{"compound": "hexagonal TlSbO3", "space_group": "P6_322, no. 182", "method": "r2SCAN+rVV10", "layer electron affinity [eV]": 2.50, "layer thickness between outermost nuclei [Å]": 5.27, "layer strain when freed [%]": -0.4, "layer spacing in the crystal [Å]": 7.01, "shortest contact between layers [Å]": 3.54}